Computed values

Within DFT (r2SCAN), SnGaPd<sub>3</sub> in P2<sub>1</sub>/m is found to have a mean Bader basin volume (Pd) of 17.4 Å³, a mean Bader basin volume (Ga) of 11.9 Å³ and a mean Bader basin volume (Sn) of 17.4 Å³.

Al<sub>2</sub>Ag<sub>4</sub>MgLa in R-3m was studied in DFT (r2SCAN), where its electrons per atom (filled shells, Al 3p) equals 2.8 and its band centre from the Fermi level (filled shells, Al 3p) equals -2.60 eV.

Within r2SCAN+rVV10, SrCuInTe3 in P21/m is found to have a rms displacement along one axis at 298 K (Sr) of 0.119 Å, a rms displacement along one axis at 298 K (Cu) of 0.135 Å, a rms displacement along one axis at 298 K (In) of 0.124 Å and a rms displacement along one axis at 298 K (Te) of 0.112 Å.

Within DFT (r2SCAN), Al<sub>8</sub>Ni<sub>4</sub>Zr in I4/mmm is found to have a resistivity times mean free path along worst axis of 16.2 ×10⁻¹⁶ Ω m².

Within r2SCAN+rVV10, the PtSSe/In2Se3-oct vdW heterojunction is found to have a binding energy of 13.87 meV/Å², a spacing of 3.465 Å and an interface dipole of -0.093 eV.

N-type carriers in rubidium germanium chloride (RbGeCl<sub>3</sub>) in P2<sub>1</sub>/m was studied in r2SCAN with spin–orbit coupling, where its Seebeck coefficient at 300 K (doping 1e+18 per cm³) equals -616 μV/K, its Seebeck coefficient at 300 K (doping 1e+19 per cm³) equals -419 μV/K, its Seebeck coefficient at 300 K (doping 1e+20 per cm³) equals -230 μV/K and its Seebeck coefficient at 300 K (doping 1e+21 per cm³) equals -101 μV/K.

Ir<sub>3</sub>Rh<sub>3</sub>V<sub>2</sub> in P-6m2 was studied in hybrid DFT (HSE06), where its density of states within about 0.2 eV of the Fermi level equals 0.370 states/eV per atom.

SrAg2SnSe3S in P1 was studied in r2SCAN+rVV10 and r2SCAN (remark: signs depend on the cell's orientation), where its piezoelectric stress coefficient (e31) equals 0.05 C/m², its piezoelectric stress coefficient (e32) equals 0.03 C/m², its piezoelectric stress coefficient (e33) equals -0.01 C/m², its piezoelectric stress coefficient (e34) equals 0.09 C/m², its piezoelectric stress coefficient (e35) equals -0.10 C/m² and its piezoelectric stress coefficient (e36) equals -0.10 C/m².